First-principles data

1. InGaAl4P2As4 [Cm]: AM05 conventional cell volume 549.1 Å³, number of atoms in the cell 24
2. W2MoGe3Si3 [Cm]: SevenNet-0 (machine-learned potential) conventional cell volume (Z = 2) 261.8 Å³
3. TiMo2Cr [P4/mmm]: MACE-MPA-0 (machine-learned potential) conventional cell volume (4 atoms) 58.32 Å³, volume per atom 14.58 Å³
4. Ge₄Sn₃C [No. 6]: DFT (PBEsol) conventional cell volume (8 atoms) 189.4 Å³
5. GeC₃O₈ [No. 5]: DFT (PBEsol) conventional cell volume 212.3 Å³, number of atoms in the cell 24
6. Ba₃SrO₄ [No. 221]: optB88-vdW conventional cell volume (8 atoms) 165.1 Å³
7. AgInTe₂ [No. 4]: DFT (r2SCAN) conventional cell volume (Z = 4) 548.0 Å³
8. CuNbO3F [P-1]: r2SCAN+U conventional cell volume 150.0 Å³, number of formula units Z 2, volume per atom 12.50 Å³
9. infinite-layer CaCuO₂: WC conventional cell volume 46.05 Å³, number of formula units Z 1
10. ZrNbN₂ [No. 156]: PET-OMAD-S (machine-learned potential) conventional cell volume 133.3 Å³, number of atoms in the cell 12
11. Rh₂TiSn [No. 139]: DFT (r2SCAN) conventional cell volume 124.1 Å³, number of formula units Z 2
12. CoSn₃Br₃ [No. 11]: r2SCAN+rVV10 conventional cell volume (Z = 2) 362.5 Å³